{"compound": "cubic HfAgCuAl", "space_group": "F-43m, no. 216", "method": "PBEsol", "conventional cell volume [Å³]": 254.8, "number of formula units Z": 4}